Computed values

## intermetallic TaAl (Cmcm, No. 63)
PET-OMAD-S (machine-learned potential) results
volume of the unit cell: 130.2 Å³
number of formula units Z: 4
volume per atom: 16.28 Å³

## CSi3 (P3m1)
DFT (PBEsol) results
volume of the unit cell: 58.00 Å³
number of formula units Z: 1

## Ti2CGe MAX phase (P63/mmc, No. 194)
DFT (PBEsol) results
volume of the unit cell: 104.0 Å³
number of atoms in the cell: 8
volume per atom: 13.00 Å³

## cubic CaTiO3 (Pm-3m, No. 221)
PBEsol+U results
volume of the unit cell (Z = 1): 58.17 Å³
volume per atom: 11.63 Å³

## mercury arsenide HgAs2 (I4122, No. 98)
DFT (r2SCAN) results
volume of the unit cell: 312.2 Å³
number of formula units Z: 4

## Cs3RbGe2Cl6Br2 (Amm2)
hybrid DFT (HSE06) results
volume of the unit cell (28 atoms): 994.1 Å³
volume per atom: 35.50 Å³

## lead copper iron sulfide PbCuFeS3 (Cc, No. 9)
DFT (r2SCAN) results
volume of the unit cell (Z = 4): 531.1 Å³

## RuSi2Al6 (P-62m, No. 189)
TM results
volume of the unit cell: 138.9 Å³
number of atoms in the cell: 9